DFT results

Pd3CuAs [#11]
functional: DFT (r2SCAN)
cell volume per atom: 14.6 Å³ per atom

V2SiO7 [#205]
functional: DFT (r2SCAN)
cell volume per atom: 13.5 Å³ per atom

cuprite (Cu2O), hydrogen interstitial (H_{i})
functional: DFT (r2SCAN)
remark: the host may rearrange around H_i(-1)
(0/−1) charge transition level above the VBM: 0.84 eV

Ti3Si [#86], T = 300 K
functional: DFT (r2SCAN)
ω at 50% κ_ph accumulation: 67 1/cm
ω at 90% κ_ph accumulation: 144 1/cm

SrPdPt2O6 [Cmmm], electrons
functional: HSE06 + spin-orbit coupling
S (600 K, doping 1e+18 cm⁻³): -643 μV/K
S (600 K, doping 1e+19 cm⁻³): -445 μV/K
S (600 K, doping 1e+20 cm⁻³): -252 μV/K
S (600 K, doping 1e+21 cm⁻³): -101 μV/K

FrRb2Ag3As2 [#166], in the FrRb2Ag3P2 lattice
functional: DFT (PBEsol)
lowest optical-branch frequency at the BZ center (negative for an imaginary mode): 46.63 1/cm

Mn3In2Cl8 [#12]
functional: r²SCAN+U+rVV10
largest sphere-integrated spin magnetic moment: 4.48 Bohr magnetons

Cs3PtO4 [#139]
functional: DFT (r2SCAN)
electron DOS mass m_de: 6.5 m₀
conduction band effective density of states N_c at room temperature: 4.2e+20 cm^-3
E(next same-spin CB) − E(lowest CB): 0.00 eV
hole mass: 7.7 m₀
hole density-of-states effective mass: 5.7 m₀
VB effective density of states at room temperature: 3.4e+20 cm^-3